DFT results

With HSE06, we obtain for monoclinic BaHfS4Sr [P21/m] a unit cell volume (Z = 2) of 410.4 Å³.

With r2SCAN, we obtain for rhombohedral CuO3Tm [R3c] a unit cell volume (hexagonal axes, Z = 6) of 320.7 Å³ and a volume per atom of 10.69 Å³.

With HSE06, we obtain for tetragonal Gd3Si2 [P4/mbm] a unit cell volume (10 atoms) of 244.9 Å³.

Calculations on rhombohedral AlAsO3 [R-3] with r2SCAN yield a unit-cell volume (hexagonal axes) of 391.8 Å³ and a number of formula units Z of 6.

Calculations on monoclinic Nb2O8TlV [C2/c] with PBE+U yield a unit cell volume (48 atoms) of 590.4 Å³.

Calculations on α-PbCl2-type F2Mn with HSE06 (remark: not the ground state) yield a conventional cell volume (Z = 4) of 136.2 Å³.

Calculations on hexagonal CaGa4Pt6Sr [P6/mmm] with HISS yield a unit cell volume of 215.4 Å³, a number of atoms in the cell of 12 and a volume per atom of 17.95 Å³.

With rev-vdW-DF2, we obtain for tetragonal Si4TaW [P4/mmm] a unit cell volume of 84.79 Å³ and a number of formula units Z of 1.